Computed values

Al$_6$Co$_5$Pt (Cmmm) by DFT-r2SCAN => volume of the unit cell (Z = 2) 285.8 Å³
Ti$_5$N$_4$ (I4/m) by DFT-PBEsol => volume of the unit cell (Z = 2) 186.0 Å³
Ti$_3$TaSi$_3$Ge (Pm) by DFT-PBEsol => volume of the unit cell 118.8 Å³, number of atoms in the cell 8
Ta2WRu (Fm-3m) by rSCAN => volume of the unit cell (16 atoms) 259.3 Å³
In2AlSb2As (Cm) by DFT-r2SCAN => volume of the unit cell 369.9 Å³, number of atoms in the cell 12
LaScGa2 (Cmmm) by vdW-DF2 => volume of the unit cell 195.4 Å³, number of atoms in the cell 8, volume per atom 24.43 Å³
GeRuO$_3$ (Pmn2$_1$) by DFT-r2SCAN => volume of the unit cell 510.0 Å³, number of formula units Z 10, volume per atom 10.20 Å³
InPd (C2/m) by DFT-PBEsol => volume of the unit cell 365.9 Å³, number of formula units Z 10
Cs$_3$As (P6$_3$cm) by r2SCAN+rVV10 => volume of the unit cell (24 atoms) 1090 Å³
Th3P4-type Pa$_3$As$_4$ by DFT-r2SCAN => volume of the unit cell 636.2 Å³, number of atoms in the cell 28, volume per atom 22.72 Å³
RuCr$_3$Mo$_2$Mn$_2$ (Pmmm) by MACE-MPA-0 (machine-learned potential) => volume of the unit cell 107.6 Å³, number of atoms in the cell 8, volume per atom 13.45 Å³
GaAl$_2$WHf$_2$ (C2/m) by DFT-r2SCAN => volume of the unit cell (12 atoms) 206.9 Å³, volume per atom 17.25 Å³
intermetallic V4CuAgGa2 (Pm, No. 6) by DFT-r2SCAN => volume of the unit cell 111.7 Å³, number of atoms in the cell 8, volume per atom 13.96 Å³
Mg4BeSi5F30 (R-3) by DFT-r2SCAN => volume of the unit cell (hexagonal axes, Z = 3) 1280 Å³, volume per atom 10.67 Å³
GeTi$_2$C$_2$Sn (P3m1) by MACE-MPA-0 (machine-learned potential) => volume of the unit cell 100.3 Å³, number of formula units Z 1, volume per atom 16.71 Å³
AlHfPt$_2$ (P6$_3$/mmc) by DFT-r2SCAN => volume of the unit cell 135.4 Å³, number of formula units Z 2
rocksalt PbSe (Fm$\bar{3}$m) by TPSS => volume of the unit cell (Z = 4) 238.2 Å³
MoTaN (P4/nmm) by SG4 => volume of the unit cell 72.91 Å³, number of atoms in the cell 6, volume per atom 12.15 Å³
orthorhombic perovskite RhCeO$_3$ by r2SCAN+U => volume of the unit cell 246.6 Å³, number of atoms in the cell 20, volume per atom 12.33 Å³
Pt$_4$Ac$_3$Ge$_4$ (C2/m) by DFT-r2SCAN => volume of the unit cell (Z = 2) 501.2 Å³
stannite SnCoCu$_2$S$_4$ by r2SCAN+rVV10 (remark: not the ground state) => volume of the unit cell 306.3 Å³, number of atoms in the cell 16, volume per atom 19.14 Å³
In$_4$Sc$_2$O$_9$ (P$\bar{3}$c1) by DFT-r2SCAN => volume of the unit cell (30 atoms) 372.3 Å³
GaZnCuRh (Pmmm) by DFT-r2SCAN => volume of the unit cell (Z = 1) 52.52 Å³
Al$_9$PdRhEu (P$\bar{6}$m2) by DFT-PBEsol => volume of the unit cell (12 atoms) 220.3 Å³
Sn$_2$CuPd$_2$Au (P3m1) by DFT-HSE06 => volume of the unit cell 102.2 Å³, number of atoms in the cell 6, volume per atom 17.03 Å³
TlGeSbBr$_6$ (P312) by DFT-PBEsol => volume of the unit cell 314.5 Å³, number of atoms in the cell 9
Al$_3$Cu$_2$AgZrSc$_2$ (Amm2) by DFT-PBEsol => volume of the unit cell 305.9 Å³, number of formula units Z 2
C4H6O6 (P-1) by r2SCAN+rVV10 => volume of the unit cell 256.6 Å³, number of atoms in the cell 32
Pd$_3$Li$_2$B (P4$_3$32) by B3LYP => volume of the unit cell (Z = 4) 323.3 Å³, volume per atom 13.47 Å³
Zn2Hg3Te5 (I-4m2) by DFT-r2SCAN => volume of the unit cell (20 atoms) 651.3 Å³, volume per atom 32.56 Å³
Al$_2$Ti (P2/m) by DFT-r2SCAN => volume of the unit cell (6 atoms) 94.19 Å³
B$_2$NP (C2/m) by rev-vdW-DF2 => volume of the unit cell 195.1 Å³, number of atoms in the cell 16, volume per atom 12.20 Å³